Simulation summary

## V4WGaC4 [P-6m2]
DFT-r2SCAN results
cell volume: 104.2 Å³
number of atoms in the cell: 10
volume per atom: 10.42 Å³

## CaNi5Ge3 [Cmcm]
DFT-r2SCAN results
unit-cell volume: 522.4 Å³
number of formula units Z: 4

## Sc2GeSiO7 [Cm]
DFT-PBE results
unit-cell volume: 270.3 Å³
number of atoms in the cell: 22

## Mn3FeCo4 [P4/mmm]
DFT-PBEsol results
volume of the unit cell (Z = 1): 88.75 Å³

## MgCd2CoO4 [P3m1]
DFT (LDA) results
remark: not the ground state
volume of the conventional unit cell: 105.7 Å³
number of formula units Z: 1

## BaCaMo2O8 [I-4]
DFT-r2SCAN results
unit cell volume: 357.7 Å³
number of formula units Z: 2

## Ca4YSe5 [I4/m]
DFT-PBEsol results
volume of the conventional unit cell (Z = 2): 490.9 Å³

## Ba2CaS3 [P-3m1]
PET-OMAD-S (machine-learned potential) results
unit cell volume: 171.0 Å³
number of formula units Z: 1

## Ag5PS4Cl2 [Amm2]
DFT-PBE results
unit-cell volume (24 atoms): 532.3 Å³

## ScBN2 [P3m1]
LAK results
cell volume V (4 atoms): 42.25 Å³

## ScZrN [R3m]
DFT-r2SCAN results
unit cell volume (hexagonal axes): 145.0 Å³
number of atoms in the cell: 9

## Na3AsS4 [I-43m]
PET-OMat-S (machine-learned potential) results
unit cell volume: 361.7 Å³
number of atoms in the cell: 16
volume per atom: 22.61 Å³